DFT results

Crystal & Space group & System & Theory & Result \\
\hline
Mn$_2$RhGe & #123 & - & r²SCAN & min. optical phonon freq. at Γ (imag. as negative) 139.9 cm-1 \\
C$_2$HgN$_2$S$_2$ & #12 & at 2 gigapascals & optPBE-vdW & min. optical phonon freq. at Γ (imag. as negative) 32.29 cm-1 \\
Nb3Ge2 & P4/mbm & - & PET-OMat-S (machine-learned potential) & min. optical phonon freq. at Γ (imag. as negative) 74.90 cm-1 \\
K$_2$SnCl$_4$I$_2$ & #139 & - & MACE-MPA-0 (machine-learned potential) & min. optical phonon freq. at Γ (imag. as negative) -38.90 cm-1 \\
hexagonal zinc telluride & #186 & biaxial ε$_∥$ = +2%, (11$\bar{2}$0) plane & MACE-MPA-0 (machine-learned potential) & min. optical phonon freq. at Γ (imag. as negative) 43.75 cm-1 \\
PtN2 & Pa-3 & - & PBEsol & min. optical phonon freq. at Γ (imag. as negative) 179.3 cm-1; mean electronic dielectric constant ε$_∞$ 18.28; long-wavelength index of refraction (isotropic average) 4.275; birefringence (n$_e$ − n$_o$) 0.000 \\
HfGe & #62 & - & PET-MAD-S 1.6 (machine-learned potential) & min. optical phonon freq. at Γ (imag. as negative) 75.75 cm-1 \\
ZnCd$_2$SSe$_2$ & #156 & - & PET-MAD-S 1.6 (machine-learned potential) & min. optical phonon freq. at Γ (imag. as negative) -29.36 cm-1 \\